DFT results

BiInSe₃ (R3m) by r2SCAN+SOC (remark: The undoped crystal's own electrons and holes change the coefficient by 10 μV/K or more up to 10¹⁸ per cm³ at 600 K and up to 10¹⁹ at 900 K, and the second set's often at heavier doping and lower temperature too. Those values hang on the gap, and on giving electrons and holes the same relaxation time. r2SCAN usually makes a gap too narrow. HSE06 gives these bands a gap of 0.64 eV) -> a-axis Seebeck coefficient αa (undoped, T = 600 K) -118 μV/K, a-axis Seebeck coefficient αa (undoped, T = 900 K) -106 μV/K, thermoelectric power of the undoped crystal parallel to the c axis at 300 K 175 μV/K, thermoelectric power of the undoped crystal parallel to the c axis at 600 K 160 μV/K, thermoelectric power of the undoped crystal parallel to the c axis at 900 K 137 μV/K